We ran r2SCAN+U on Y2W2O7 (C2/m) and found that its electron m* (∥ b) is 1.5 m0 and its effective electron mass at 19° to the ab-plane normal is 4.3 m0.

We ran r2SCAN+U on rhombohedral CoZrF₆ and found that its band gap pressure coefficient is 32.4 meV/GPa, its calculated band gap volume deformation potential is -0.24 eV, its calculated volume deformation potential of the minimum direct band gap is 0.22 eV, its d ln M/d ln V is 0.00 and its modulus of hydrostatic compression is 7.6 GPa.

When Cd₂LaInSi (cadmium lanthanum indium silicide) (I4mm) (constrained to the Mg₂LaInSi lattice) is calculated with r2SCAN, the density of states within about 0.2 eV of the Fermi energy is 0.545 states/eV per atom.

When SrCa₂InO (strontium calcium indium oxide) (P4/mmm) is calculated with r2SCAN+rVV10, the perceptual lightness L* is 64, the CIELAB a* is -4, the CIELAB b* (+ yellow, − blue) is -5 and the C* is 6.

We ran r2SCAN0 on SrP₂O₆ (P2₁/c) and found that its magnetic moment per atom is 0.00 μB per atom.

We ran r2SCAN+U shifted to the HSE06 gap on Ni3Mn3Te2O16 (Cm) and found that its calculated absorption threshold measured from the band-gap energy is 0.72 eV, its optical absorption edge at 10 μm⁻¹ (direct transitions only) is 2.70 eV, its direct contribution to the absorption coefficient at 589 nm is 0.94 per μm and its photovoltaic efficiency limit of a 0.5 μm film from direct optical transitions is 13.1 %.

We ran r2SCAN on LiErP₄O₁₂ (C2/c) (temperature: 300 K) and found that its κL ∥ a (within one 100 nm grain) is 2.1 W/m·K, its intragranular κ_lat along the b axis (grain size 100 nm) is 2.0 W/m·K and its lattice thermal conductivity along the c axis within a single 100 nm grain is 1.8 W/m·K.

When intermetallic Cu₄AuZn₈ (I4/mmm) is calculated with r2SCAN, the electric field gradient (EFG) Vzz at copper nuclei is -3.96 ×10²¹ V/m², the asymmetry parameter of the electric field gradient at Cu is 0.32, the Cu quadrupolar coupling magnitude is 21.1 MHz and the highest Cu NQR frequency is 10.7 MHz.

We ran r2SCAN on KSbClF₃ (Pbca) and found that its electric field gradient (EFG) Vzz at potassium nuclei is -1.61 ×10²¹ V/m², its asymmetry parameter of the electric field gradient at K is 0.47, its K quadrupolar coupling magnitude is 2.35 MHz, its highest K NQR frequency is 1.22 MHz, its electric field gradient (EFG) Vzz at antimony nuclei is -35.0 ×10²¹ V/m² and its asymmetry parameter of the electric field gradient at Sb is 0.07.

When rock-salt MnSe is calculated with r2SCAN, the electron occupation of the 3d subshell per manganese atom is 5.3, the mean energy of the filled manganese 3d states measured from the valence band edge is -3.13 eV, the electron occupation of the 4p subshell per selenium atom is 5.1 and the mean energy of the filled selenium 4p states measured from the valence band edge is -3.24 eV.

When Sr₃CrN₄ (strontium chromium nitride) (Pbca) is calculated with HSE06, the calculated band-gap energy is 2.56 eV.

We ran r2SCAN on Hf₆ON (R-3) and found that its ρλ product along the least favorable axis is 32.8 ×10⁻¹⁶ Ω m².